DFT results

ordered Cs₀.₆Li₀.₄Br (Imm2, no. 44)
functional: r2SCAN+rVV10
distance to the convex hull: 0.0 meV per atom
atomisation energy per atom: 3.23 eV per atom
volumetric mass density: 4.09 g cm⁻³

In₆AlP₆Sb (R3m, no. 160)
functional: MACE-MPA-0 (machine-learned potential)
minimum optical phonon frequency ω_min at the Γ point (imaginary modes negative): 26.14 cm-1

LaNiBi (F4̄3m, no. 216), T/K = 600
functional: DFT (r2SCAN)
lattice thermal conductivity (kL): 1.5 W/m·K
lattice thermal conductivity κl in the absence of isotopic disorder: 1.5 W/m·K
κL at 100 nm grain size: 1.3 W/m·K
lattice component of thermal diffusivity: 0.91 mm²/s
volumetric specific heat at constant volume: 1.64 MJ/(m³ K)
heat-capacity-weighted anharmonic linewidth (% of frequency): 5.6

2H-VSe2 (P63/mmc)
functional: r2SCAN+rVV10 shifted to the HSE06 gap
computed offset of the absorption onset above the band gap: 0.23 eV
direct-transition absorption onset at α = 10 × 10⁴ cm⁻¹: 1.46 eV
α_direct at λ = 589 nm: 40 per μm
ideal solar cell efficiency for a 0.5 μm thick absorber with direct absorption only: 18.3 %

BaLaON (Pca2₁, no. 29)
functional: DFT (r2SCAN)
remark: signs depend on the cell's orientation
ionic part of the EO coefficient r33: 5.37 pm/V
ionic part of the EO coefficient r13: -5.99 pm/V
ionic part of the EO coefficient r23: -3.68 pm/V
ionic part of the EO coefficient r51: -2.70 pm/V
ionic part of the EO coefficient r42: -1.31 pm/V

Pt₂O₃F₂ (P1̄, no. 2)
functional: DFT (r2SCAN)
K/G: 2.54
speed of longitudinal sound waves: 4.53 km s⁻¹
S-wave velocity VS: 2.30 km s⁻¹
average sound velocity: 2.58 km s⁻¹
TD: 342 K
κL,min: 1.0 W/m·K

Ca₂Pt₃As (R3̄m, no. 166)
functional: DFT (r2SCAN)
computed electronic band gap Eg with SOC included: 0.00 eV

Li₅GaO₄ (Pmmn, no. 59)
functional: r2SCAN shifted to the HSE06 gap
real part of the refractive index for E ∥ a at 589 nm: 1.67
refractive index along the b axis at 589 nm: 1.69
RI at 589 nm (along c): 1.66

Pt3Bi2Se2 (I213), holes
functional: HSE06+SOC
thermopower at 300 K for a doping level of 1e+18 cm⁻³: -7 μV K⁻¹
thermopower at 300 K for a doping level of 1e+19 cm⁻³: -7 μV K⁻¹
thermopower at 300 K for a doping level of 1e+20 cm⁻³: -7 μV K⁻¹
thermopower at 300 K for a doping level of 1e+21 cm⁻³: -5 μV K⁻¹

Rb₂Li₂US₄ (C2/m, no. 12)
functional: r2SCAN+rVV10
Vzz at the Rb nucleus: -2.47 ×10²¹ V/m²
quadrupole asymmetry parameter for rubidium: 0.11
size of the Rb NMR quadrupolar coupling CQ: 7.99 MHz
highest pure quadrupole resonance frequency of rubidium: 4.00 MHz
Vzz at the Li nucleus: -0.044 ×10²¹ V/m²
quadrupole asymmetry parameter for lithium: 0.76

C₄H₈N₂O₃ (P2₁, no. 4)
functional: r2SCAN+rVV10
elastic modulus c44: 14.7 GPa
elastic modulus c55: 13.5 GPa
elastic modulus c66: 5.8 GPa
elastic modulus c15: -11.3 GPa
elastic modulus c25: -0.3 GPa
elastic modulus c35: -17.8 GPa

Ag3Fe(AsO4)2 (C2/m)
functional: hybrid DFT (HSE06)
computed E_gap: 2.46 eV